Q: What does PET-MAD-S 1.6 (machine-learned potential) give for LiHfIrGe (#216) (sheared by +4.5% between the [001] and [110] axes)?
A: The elastic strain energy is 8.143 meV atom⁻¹ and the shear stress σs is 3.853 GPa.

Q: What does r²SCAN give for Rb5AuI4 (I4/mmm) (+1% biaxial strain in the (001) plane)?
A: The elastic strain energy is 0.878 meV atom⁻¹ and the direction-averaged in-plane stress σip (positive for tension) is 0.277 GPa.

Q: What does SevenNet-l3i5+D3(BJ) (machine-learned potential) give for Ga5Al3Se5S3 (P3m1) (-0.75% uniaxial strain along [1-100])?
A: The elastic strain energy is 0.307 meV atom⁻¹ and the tension-positive uniaxial stress is -0.564 GPa.

Task: estimate the EAM (force field) result for Au3CuAg2 (#12) (uniaxially strained by +1.5% along [010]).
Answer: elastic strain energy 0.596 meV atom⁻¹ and tension-positive uniaxial stress 0.807 GPa

Q: What does r²SCAN give for SnSi3 (Pmmn) (-2.25% biaxial strain in the (010) plane, other dimensions held)?
A: The elastic strain energy is 15.03 meV atom⁻¹ and the direction-averaged in-plane stress σip (positive for tension) is -4.783 GPa.

Q: What does PBEsol+D3 give for Ba3Sn5 (#63) ((001) biaxial strain, ε = +1%)?
A: The elastic strain energy is 1.596 meV atom⁻¹ and the direction-averaged in-plane stress σip (positive for tension) is 0.742 GPa.

Task: estimate the PBEsol result for InAlAsSb (#25) ((100) biaxial strain, ε = -2.4%).
Answer: elastic strain energy 11.59 meV atom⁻¹ and direction-averaged in-plane stress σip (positive for tension) -2.648 GPa

Q: What does LDA give for LiYS2 (#141) ((001) biaxial strain, ε = -0.8%)?
A: The elastic strain energy is 1.604 meV atom⁻¹ and the direction-averaged in-plane stress σip (positive for tension) is -1.617 GPa.

Q: What does PBEsol give for wurtzite SiC (uniaxially strained by +2.4% along [1-100])?
A: The elastic strain energy is 8.470 meV atom⁻¹ and the tension-positive uniaxial stress is 11.10 GPa.

Q: What does PET-OMat-S (machine-learned potential) give for K2TlTaSe4 (#121) ((001) biaxial strain, ε = -1.2%)?
A: The elastic strain energy is 1.092 meV atom⁻¹ and the direction-averaged in-plane stress σip (positive for tension) is -0.447 GPa.

Task: estimate the SevenNet-l3i5 (machine-learned potential) result for TiPt2Al4 (R-3m) (-1.5% biaxial strain in the (11-20) plane).
Answer: elastic strain energy 4.452 meV atom⁻¹ and direction-averaged in-plane stress σip (positive for tension) -3.077 GPa

Q: What does PBEsol give for NbNi (#51) (uniaxially strained by +2.4% along [001]) (remark: doubtful)?
A: The elastic strain energy is 4.424 meV atom⁻¹.

Task: estimate the LDA result for monoclinic In2Ge2O7 ((100) biaxial strain, ε = -3.6%).
Answer: elastic strain energy 17.42 meV atom⁻¹ and direction-averaged in-plane stress σip (positive for tension) -5.942 GPa

Q: What does PBEsol give for anhydrite (CaSO4) (Cmcm) (+1.6% uniaxial strain along [100], other dimensions held)?
A: The elastic strain energy is 1.174 meV atom⁻¹ and the tension-positive uniaxial stress is 1.789 GPa.

Q: What does Stillinger-Weber (force field) give for ordered Cd0.5Zn0.5S (#156) ((0001) biaxial strain, ε = +2%)?
A: The elastic strain energy is 8.381 meV atom⁻¹ and the direction-averaged in-plane stress σip (positive for tension) is 2.952 GPa.

Q: What does PET-OMat-S (machine-learned potential) give for MgCd3S4 (P-43m) (-0.8% biaxial strain in the (001) plane)?
A: The elastic strain energy is 0.541 meV atom⁻¹ and the direction-averaged in-plane stress σip (positive for tension) is -0.424 GPa.

Task: estimate the r²SCAN result for LiCuGa2Se4 (#121) (+1% axial strain along [100] at fixed cross-section).
Answer: elastic strain energy 0.540 meV atom⁻¹ and tension-positive uniaxial stress 0.768 GPa

Task: estimate the PET-MAD-S 1.6+D3(BJ) (machine-learned potential) result for C4H10N2O4 (#56) (+2% biaxial strain in (010), no Poisson relaxation).
Answer: elastic strain energy 0.754 meV atom⁻¹ and direction-averaged in-plane stress σip (positive for tension) 0.705 GPa

Q: What does PBEsol give for TiWO5 (Pmc21) (+0.75% uniaxial strain along [100])?
A: The elastic strain energy is 0.328 meV atom⁻¹ and the tension-positive uniaxial stress is 1.052 GPa.

Task: estimate the PBEsol result for Cu2ZnGeSe4 (#31) (+1.6% biaxial strain in (100), no Poisson relaxation).
Answer: elastic strain energy 5.137 meV atom⁻¹ and direction-averaged in-plane stress σip (positive for tension) 2.421 GPa

Task: estimate the MACE-MPA-0 (machine-learned potential) result for Pb2CdSnSe4 (#160) (uniaxially strained by -1.6% along [0001]).
Answer: elastic strain energy 0.868 meV atom⁻¹ and tension-positive uniaxial stress -0.612 GPa

Q: What does PET-OMat-S (machine-learned potential) give for Sc5In4Ge (P4/mmm) (-3% biaxial strain in the (110) plane)?
A: The elastic strain energy is 15.28 meV atom⁻¹ and the direction-averaged in-plane stress σip (positive for tension) is -3.892 GPa.

Task: estimate the MACE-MPA-0 (machine-learned potential) result for ordered Sn0.1Ge0.3Si0.6 (#160) ((0001) biaxial strain, ε = +2.4%).
Answer: elastic strain energy 11.66 meV atom⁻¹ and direction-averaged in-plane stress σip (positive for tension) 3.325 GPa

Task: estimate the r²SCAN result for Hg3Zn3Se4Te2 (Cm) (-0.8% biaxial strain in the (100) plane).
Answer: elastic strain energy 0.806 meV atom⁻¹ and direction-averaged in-plane stress σip (positive for tension) -0.556 GPa

Task: estimate the LDA result for CaY2SnO6 (#146) ((10-10) biaxial strain, ε = +3%).
Answer: elastic strain energy 15.50 meV atom⁻¹ and direction-averaged in-plane stress σip (positive for tension) 6.062 GPa

Q: What does LDA give for Li3NbO4 (#139) ((110) biaxial strain, ε = +1.5%)?
A: The elastic strain energy is 2.473 meV atom⁻¹ and the direction-averaged in-plane stress σip (positive for tension) is 3.754 GPa.

Task: estimate the r²SCAN result for Sc6S2OSe6 (#44) ((001) biaxial strain, ε = -2.4%).
Answer: elastic strain energy 3.402 meV atom⁻¹ and direction-averaged in-plane stress σip (positive for tension) -0.723 GPa

Task: estimate the PBEsol result for Al2BP3 (#156) (-1.5% biaxial strain in (0001), no Poisson relaxation).
Answer: elastic strain energy 5.597 meV atom⁻¹ and direction-averaged in-plane stress σip (positive for tension) -3.510 GPa

Q: What does Stillinger-Weber (force field) give for Cd3ZnSSe3 (#156) (+1.5% axial strain along [1-100] at fixed cross-section)?
A: The elastic strain energy is 1.945 meV atom⁻¹ and the tension-positive uniaxial stress is 1.615 GPa.

Task: estimate the HSE06 result for NaAgBaFeV2O8 (#156) (+2% biaxial strain in (0001), no Poisson relaxation).
Answer: elastic strain energy 6.606 meV atom⁻¹ and direction-averaged in-plane stress σip (positive for tension) 4.095 GPa

Q: What does PET-OMAD-S (machine-learned potential) give for Sn3Si5GeC3 (#8) ((001) biaxial strain, ε = +1.5%)?
A: The elastic strain energy is 5.534 meV atom⁻¹ and the direction-averaged in-plane stress σip (positive for tension) is 3.200 GPa.

Q: What does r²SCAN+D3(BJ) give for delta-GaSe (+2% axial strain along [1-100] at fixed cross-section)?
A: The elastic strain energy is 3.077 meV atom⁻¹ and the tension-positive uniaxial stress is 1.978 GPa.